Pb4AuPt2 [R-3m] | r2SCAN, harmonic | ω_max (r2SCAN) 140 cm⁻¹ | softest cell-doubling zone-boundary phonon in r2SCAN (imaginary frequencies given as negative) 19 cm⁻¹ | upper-to-lower edge frequency ratio of the lowest phonon band gap (r2SCAN, 1 if no gap) 1.07 | 1D u_rms(Pt) at 0 K (r2SCAN) 0.03599 Å | r²SCAN average force constant of platinum 92 N/m | 1D u_rms(Pt) at 298 K (r2SCAN) 0.108 Å
IrFe2 [Cmcm], (010) surface | DFT-r2SCAN | surface energy per unit area 2.2 J/m^2
Co3Rh3Al2 [P4/mmm] | DFT-r2SCAN | volume 13 Å^3/atom
skutterudite Sn3Ir2Te3 [R-3] | r2SCAN+rVV10 | 15 component of the elastic stiffness tensor in Voigt notation 0.4 GPa
a-Ge–Sb–Se (15 at.% Ge, 54 at.% Sb and 31 at.% Se) | r2SCAN+rVV10 (remark: a learned potential made the glass) | harmonic c_V at 500 K 0.244 J/(g K) | harmonic c_V at 600 K 0.244 J/(g K)
junction between CaSn0.5Ti0.5O3 and Ba0.5Sr0.5GeO3 grown on CaSn0.5Ti0.5O3(001) | a dielectric-dependent hybrid+SOC (remark: this method failed a lab check: barrier for electrons) | conduction band offset ΔE_c (positive if lower in CaSn0.5Ti0.5O3) -3.292 eV
Mn2MgO4 [I41/a] | r2SCAN+U | Néel temperature 64 K | mean-field critical temperature 92 K | Curie–Weiss temperature -63 K | spin-wave bandwidth 15 meV | spin-wave velocity along the fastest direction 4.2 km/s | minimum magnon velocity v_min 3.1 km/s [observed: Mn2MgO4 (spinel): Néel temperature = 49 K, Curie-Weiss temperature = -500 K]
AcNaOSe [P4/nmm] | DFT-r2SCAN | formation energy from the elements -2.6 eV atom⁻¹
CaScAlSiO6 [C2] | DFT-r2SCAN | formation energy from the elements -3.4 eV atom⁻¹
NaBS2 [R-3c], Cl_S, Wyckoff site 18e at 0.24, 0, 0.25, growth conditions giving the lowest defect formation energy | r2SCAN with HSE06 band edges (remark: further charges may be stable) | defect formation energy of the +1 charge state for E_F at the valence band edge 0.00 eV | defect formation energy of the 0 charge state for E_F at the valence band edge 2.29 eV | defect formation energy of the -1 charge state for E_F at the valence band edge 5.85 eV
Ge2Te3 [P-31m] | r2SCAN+rVV10 | bulk modulus B 32 GPa
Dy5BS4 [I4/m] | DFT-r2SCAN (remark: 4f moments left out) | net spin moment 0.0 μB per atom
amorphous Fe–Mo–B alloy (62 at.% Fe, 12 at.% Mo and 26 at.% B) | DFT-r2SCAN (remark: a learned potential made the glass; this method failed its lab check) | lattice thermal conductivity κ_L at 300 K 0.81 W/mK
ZnRhRuSb [F-43m] | DFT-r2SCAN | mean Bader charge on ruthenium atoms -0.46 e | mean Bader charge on rhodium atoms -0.57 e | mean Bader charge on zinc atoms 0.49 e | mean Bader charge on antimony atoms 0.54 e
Fm-3m NbN(100) on P21/c Ba2TiO4(001) | r2SCAN+rVV10 with HSE06 band edges (remark: this method failed a lab check: a barrier's change between two metals on one substrate) | Schottky barrier to the conduction band 2.06 eV | Schottky barrier to the valence band 3.70 eV
RbPt2Se3 [R-3m], electrons | r2SCAN+SOC (remark: The undoped crystal's own electrons and holes change the coefficient by 10 μV/K or more up to 10¹⁸ per cm³ at 900 K, and the second set's often at heavier doping and lower temperature too. Those values hang on the gap, and on giving electrons and holes the same relaxation time. r2SCAN usually makes a gap too narrow. HSE06 gives these bands a gap of 1.53 eV) | maximum PF/τ at 300 K 9.0 ×10¹⁰ W/(m K² s) | maximum PF/τ at 600 K 24 ×10¹⁰ W/(m K² s) | maximum PF/τ at 900 K 37 ×10¹⁰ W/(m K² s)
NbTl2OCl5 [I4mm] | r2SCAN+rVV10 | electric field gradient (EFG) V_zz at oxygen nuclei -6.03 ×10²¹ V/m² | asymmetry parameter of the electric field gradient at O 0.00 | O NQCC (absolute value) 3.73 MHz | highest nuclear quadrupole resonance frequency of oxygen 1.12 MHz
C15b Laves phase SnCu4Mg | DFT-r2SCAN | ρ_calc 7.73 g cm⁻³ | ΔE vs. competing phases -23 meV/atom | E_coh 3.54 eV atom⁻¹ | N(E_F) 0.14 per eV per atom
LiMo2O9As [Pmmn], free holes | HSE06+SOC | maximum PF/τ at 300 K 14 ×10¹⁰ W/(m K² s) | maximum PF/τ at 600 K 26 ×10¹⁰ W/(m K² s) | maximum PF/τ at 900 K 30 ×10¹⁰ W/(m K² s)
Ho4NiGa12 [Im-3m] | DFT-r2SCAN | reflectance (λ = 450 nm) 65 % | reflectance (λ = 550 nm) 66 % | reflectance (λ = 633 nm) 64 % | reflectance (λ = 650 nm) 64 %
hexagonal BiRb3 | HSE06+SOC | Seebeck coefficient along a at zero doping and T = 300 K -51 μV/K | Seebeck coefficient along a at zero doping and T = 600 K -66 μV/K | Seebeck coefficient along a at zero doping and T = 900 K -78 μV/K | c-axis Seebeck coefficient α_c (undoped, T = 300 K) -48 μV/K | c-axis Seebeck coefficient α_c (undoped, T = 600 K) -64 μV/K | c-axis Seebeck coefficient α_c (undoped, T = 900 K) -74 μV/K
Pb4SnS3Te2 [R3m] | PET-MAD-S 1.6 (machine-learned potential) (remark: doubtful: it includes the strain energy of another functional's geometry) | formation energy from the elements -0.6 eV atom⁻¹
C8H8N4O2 [P-1] | r2SCAN+rVV10 | m_e* (DOS) 7.2 m0 | N_C (300 K) 4.8e+20 cm⁻³ | energy separation to the next conduction band 0.36 eV | hole effective mass 3.7 m0 | hole density-of-states effective mass 5.4 m0 | VB effective density of states at 300 K 3.1e+20 cm⁻³
Pt2YCa [P4/mmm] | DFT-r2SCAN | mean imaginary part of the interband dielectric function from 800 to 2500 nm 16